Calculated properties

With r2SCAN+U, we obtain for VOF2 [#1] a nearest-neighbour bond length d(V–O) of 1.63 Å and a nearest-neighbour bond length d(V–F) of 1.89 Å. With r2SCAN+rVV10, we obtain for La4P2SeCl [#10] an absorption cross section per unit volume of a small sphere in water from 400 to 700 nm of 13 μm²/μm³ and an absorption cross section per unit volume of a small sphere in water from 700 to 1350 nm of 27 μm²/μm³. Calculations on Al6PAs5 [#146] (in the Ga6PAs5 lattice) with PBEsol yield an onset energy of strong light absorption (abs. coeff. 10/μm) of 2.818 eV, a 589 nm reflectivity of 32.63 %, an index of refraction n for 589 nm light of 3.664, an optical extinction coefficient at a wavelength of 589 nm of 0.008, an index of refraction n for 193 nm light of 1.171 and an optical extinction coefficient at a wavelength of 193 nm of 2.603. With r2SCAN+rVV10, we obtain for TlSe-type TlInTe2 an average net Bader charge per Tl atom of 0.50 e, an average net Bader charge per In atom of 0.82 e and an average net Bader charge per Te atom of -0.66 e. Calculations on K on Ba's site in Ba2LaNbO6 [C2/m] with DD-RSH-CAM yield a (1+/1-) defect level above the top of the valence band of 1.83 eV and a (1+/1-) defect level below the bottom of the conduction band of 3.91 eV. With r2SCAN, we obtain for beta-NaLiSO4 [#159] a formation energy from the elements of -2.01 eV atom⁻¹. Calculations on B4N2AsP [#6] (under 4.5 GPa) with SevenNet-0 (machine-learned potential) (remark: doubtful: it relaxed to a cell whose proportions differ from the given one's by over 8%) yield a minimum optical phonon frequency ω_min at the Γ point (imaginary modes negative) of 195.7 cm^-1. With r2SCAN, we obtain for HfBi [#63] a mean atomic volume of 24.6 Å³/atom. With r2SCAN, we obtain for Hf4CN [#109] an average volume of hafnium atoms by Bader partitioning of 17.0 Å3, an average volume of carbon atoms by Bader partitioning of 14.8 Å3 and an average volume of nitrogen atoms by Bader partitioning of 12.0 Å3. Calculations on Fe2NiAl [P4/mmm] with r2SCAN yield a real part of the dielectric function at 633 nm of -6.2 and an imaginary part of the dielectric constant at a wavelength of 633 nm of 17. Calculations on Rb2CdU3S8 [#160] with r2SCAN+rVV10 yield a VBM-referenced center of mass of the occupied U 5f partial DOS of -0.99 eV, an occupation n_3p per S atom of 4.6 and a VBM-referenced center of mass of the occupied S 3p partial DOS of -2.93 eV. With r2SCAN+rVV10 with HSE06 band edges, we obtain for TiAl(101) on Li2O(111) (antifluorite structure) a Schottky barrier height for electrons of 4.85 eV.